C10H14O5 (P-1) was studied in r2SCAN+rVV10, where its unit cell volume equals 494.7 Å³ and its number of formula units Z equals 2.

AuNaI6 (P-1) was studied in B1WC, where its conventional cell volume equals 339.5 Å³ and its number of atoms in the cell equals 8.

Within r2SCAN, Ir6HfSc (P4/mmm) is found to have a cell volume V (8 atoms) of 121.4 Å³ and a volume per atom of 15.18 Å³.

Within r2SCAN, NbCoO4 (I41md) is found to have a unit cell volume of 245.0 Å³, a number of formula units Z of 4 and a volume per atom of 10.21 Å³.

Within r2SCAN, Zr2LaF11 (Ibam) is found to have a volume of the unit cell (56 atoms) of 882.6 Å³.

AlB2 (P6/mmm) was studied in PBEsol, where its unit cell volume (Z = 1) equals 25.43 Å³.

CuNaTe (P63/mmc) was studied in r2SCAN+rVV10, where its volume of the conventional unit cell (Z = 2) equals 139.6 Å³.

Within r2SCAN, Sr5BaAs3 (Cm) is found to have a unit-cell volume of 803.0 Å³ and a number of atoms in the cell of 18.

CuNi2Co2 (P-3m1) was studied in EAM (force field), where its unit cell volume equals 55.90 Å³, its number of atoms in the cell equals 5 and its volume per atom equals 11.18 Å³.

ScZr4Sn (Cmmm) was studied in HSE12s, where its cell volume equals 277.2 Å³ and its number of atoms in the cell equals 12.

RhHf3 (Fm-3m) was studied in PBEsol, where its conventional cell volume equals 295.5 Å³ and its number of formula units Z equals 4.

YTaF8 (P-1) was studied in r2SCAN+rVV10, where its unit cell volume (20 atoms) equals 251.8 Å³.

HgPbF4 (R-3m) was studied in r2SCAN, where its unit-cell volume (hexagonal axes, Z = 3) equals 282.1 Å³ and its volume per atom equals 15.67 Å³.

NiCoCr6Mo2Nb2 (P2/m) was studied in PBEsol, where its conventional cell volume equals 153.4 Å³, its number of formula units Z equals 1 and its volume per atom equals 12.78 Å³.

Zn6SeS5 (P-62m) was studied in HSE06, where its cell volume equals 203.9 Å³ and its number of formula units Z equals 1.

Within r2SCAN+rVV10, ScCdIn2 (P4/mmm) is found to have a volume of the unit cell (Z = 1) of 86.32 Å³.